Simulation summary

We ran r2SCAN+rVV10 on monoclinic Ca2InBi6 in C2/m, no. 12 and found that its mean Bader basin volume V_Bader of Ca is 15.2 Å³, its mean Bader basin volume V_Bader of In is 28.4 Å³ and its mean Bader basin volume V_Bader of Bi is 36.6 Å³.
When monoclinic Ba3CrTi2O9 in C2/m, no. 12 is calculated with r2SCAN+U, the mean Bader basin volume V_Bader of Ba is 19.9 Å³, the mean Bader basin volume V_Bader of Cr is 7.0 Å³, the mean Bader basin volume V_Bader of Ti is 7.0 Å³ and the mean Bader basin volume V_Bader of O is 11.9 Å³.
We ran r2SCAN+rVV10 on monoclinic C7H8ClN3O4 in Cc, no. 9 and found that its mean Bader basin volume V_Bader of C is 8.6 Å³, its mean Bader basin volume V_Bader of H is 4.5 Å³, its mean Bader basin volume V_Bader of O is 16.1 Å³, its mean Bader basin volume V_Bader of N is 12.4 Å³ and its mean Bader basin volume V_Bader of Cl is 29.5 Å³.
When triclinic C14H22O8P2S2 in P-1, no. 2 is calculated with r2SCAN+rVV10, the mean Bader basin volume V_Bader of C is 11.2 Å³, the mean Bader basin volume V_Bader of H is 5.3 Å³, the mean Bader basin volume V_Bader of P is 3.5 Å³, the mean Bader basin volume V_Bader of O is 17.7 Å³ and the mean Bader basin volume V_Bader of S is 17.1 Å³.
When Hf4Ir2In5 in P2/m is calculated with r²SCAN, the mean Bader basin volume V_Bader of Hf is 15.3 Å³, the mean Bader basin volume V_Bader of Ir is 22.9 Å³ and the mean Bader basin volume V_Bader of In is 24.7 Å³.
We ran r²SCAN on Fe in P63/mmc and found that its mean Bader basin volume V_Bader of Fe is 12.2 Å³.
When orthorhombic LaAgAu in Immm, no. 71 is calculated with r²SCAN, the mean Bader basin volume V_Bader of La is 22.6 Å³, the mean Bader basin volume V_Bader of Ag is 23.3 Å³ and the mean Bader basin volume V_Bader of Au is 27.5 Å³.
We ran r2SCAN+rVV10 on monoclinic K2C4O2S2·2H2O in P21/c, no. 14 and found that its mean Bader basin volume V_Bader of K is 20.1 Å³, its mean Bader basin volume V_Bader of H is 2.6 Å³, its mean Bader basin volume V_Bader of C is 9.0 Å³, its mean Bader basin volume V_Bader of O is 18.7 Å³ and its mean Bader basin volume V_Bader of S is 31.1 Å³.
When orthorhombic AgCrF7 in Pnma, no. 62 is calculated with r²SCAN, the mean Bader basin volume V_Bader of Ag is 14.7 Å³, the mean Bader basin volume V_Bader of Cr is 5.8 Å³ and the mean Bader basin volume V_Bader of F is 14.7 Å³.
When Sn7Te10 in R-3m is calculated with r2SCAN+rVV10, the mean Bader basin volume V_Bader of Sn is 23.6 Å³ and the mean Bader basin volume V_Bader of Te is 37.4 Å³.
When CsRb2Ca2Br7 in I4/mmm is calculated with r2SCAN+rVV10, the mean Bader basin volume V_Bader of Cs is 40.5 Å³, the mean Bader basin volume V_Bader of Rb is 31.4 Å³, the mean Bader basin volume V_Bader of Ca is 13.0 Å³ and the mean Bader basin volume V_Bader of Br is 43.2 Å³.
We ran r2SCAN+rVV10 on Ca3Ag4Bi4 in Immm and found that its mean Bader basin volume V_Bader of Ca is 15.8 Å³, its mean Bader basin volume V_Bader of Ag is 23.2 Å³ and its mean Bader basin volume V_Bader of Bi is 36.8 Å³.
We ran r²SCAN on orthorhombic La3Cu4 in Cmcm, no. 63 and found that its mean Bader basin volume V_Bader of La is 25.0 Å³ and its mean Bader basin volume V_Bader of Cu is 19.7 Å³.
We ran r2SCAN+rVV10 on orthorhombic Ba2MgScSe5 in Cmc21, no. 36 and found that its mean Bader basin volume V_Bader of Ba is 26.5 Å³, its mean Bader basin volume V_Bader of Mg is 6.6 Å³, its mean Bader basin volume V_Bader of Sc is 11.2 Å³ and its mean Bader basin volume V_Bader of Se is 36.3 Å³.
When monoclinic BaCaAgF7 in P21/c, no. 14 is calculated with r²SCAN, the mean Bader basin volume V_Bader of Ag is 12.4 Å³, the mean Bader basin volume V_Bader of Ba is 24.2 Å³, the mean Bader basin volume V_Bader of Ca is 11.7 Å³ and the mean Bader basin volume V_Bader of F is 14.5 Å³.
We ran r²SCAN on half-Heusler magnesium silver antimonide and found that its mean Bader basin volume V_Bader of Mg is 7.4 Å³, its mean Bader basin volume V_Bader of Ag is 25.3 Å³ and its mean Bader basin volume V_Bader of Sb is 41.0 Å³.
We ran r²SCAN on Ba2Sr(AsO4)2 in R-3m and found that its mean Bader basin volume V_Bader of Ba is 22.1 Å³, its mean Bader basin volume V_Bader of Sr is 17.8 Å³, its mean Bader basin volume V_Bader of As is 7.6 Å³ and its mean Bader basin volume V_Bader of O is 15.2 Å³.
We ran r2SCAN+rVV10 on C3H5N5 in P21/c and found that its mean Bader basin volume V_Bader of C is 7.2 Å³, its mean Bader basin volume V_Bader of H is 5.2 Å³ and its mean Bader basin volume V_Bader of N is 12.8 Å³.
We ran r²SCAN on cubic Y2IrCu in Fm-3m, no. 225 and found that its mean Bader basin volume V_Bader of Y is 14.9 Å³, its mean Bader basin volume V_Bader of Ir is 30.8 Å³ and its mean Bader basin volume V_Bader of Cu is 20.3 Å³.
We ran r2SCAN+rVV10 on monoclinic Mg2In3Bi2 in C2/m, no. 12 and found that its mean Bader basin volume V_Bader of Mg is 8.7 Å³, its mean Bader basin volume V_Bader of In is 29.9 Å³ and its mean Bader basin volume V_Bader of Bi is 40.4 Å³.
We ran r²SCAN on orthorhombic LiLaGe2 in Pnma, no. 62 and found that its mean Bader basin volume V_Bader of Li is 3.6 Å³, its mean Bader basin volume V_Bader of La is 24.0 Å³ and its mean Bader basin volume V_Bader of Ge is 29.5 Å³.
When orthorhombic Li2NiCl5 in Cmcm, no. 63 is calculated with r2SCAN+U+rVV10, the mean Bader basin volume V_Bader of Li is 3.6 Å³, the mean Bader basin volume V_Bader of Ni is 9.3 Å³ and the mean Bader basin volume V_Bader of Cl is 29.0 Å³.
When MgSn in Pmmn is calculated with r²SCAN, the mean Bader basin volume V_Bader of Mg is 7.9 Å³ and the mean Bader basin volume V_Bader of Sn is 40.5 Å³.
When trigonal Al2WO6 in P-31m, no. 162 is calculated with r²SCAN, the mean Bader basin volume V_Bader of Al is 3.1 Å³, the mean Bader basin volume V_Bader of W is 8.5 Å³ and the mean Bader basin volume V_Bader of O is 11.5 Å³.